At the SevenNet-0 (machine-learned potential) level, CuAg2SiO4 (I-4) shows a volume of the conventional unit cell of 212.9 Å³ and a number of atoms in the cell of 16.
According to r²SCAN, RuTcSc (Imma) has a unit cell volume (Z = 4) of 197.8 Å³.
At the DFT-LDA level, GaIn2Se3 (C2/m) shows a conventional cell volume of 623.7 Å³ and a number of formula units Z of 4.
According to PBE+D3(BJ), CuBr2 (C2/m) has a volume of the conventional unit cell (Z = 2) of 146.8 Å³.
According to PET-OMAD-S (machine-learned potential), SnPb3SeTe3 (R3m) has a volume of the conventional unit cell (hexagonal axes) of 757.2 Å³ and a number of formula units Z of 3.
At the r2SCAN0 level, A15 AlMo3 shows a unit cell volume of 118.4 Å³ and a number of formula units Z of 2.
According to SevenNet-l3i5 (machine-learned potential), Au2In (P63/mmc) has a unit cell volume of 118.0 Å³ and a number of formula units Z of 2.
At the PET-OMAD-S+D3(BJ) (machine-learned potential) level, Ga2ZnS4 (I-42m) shows a cell volume of 272.2 Å³, a number of atoms in the cell of 14 and a volume per atom of 19.44 Å³.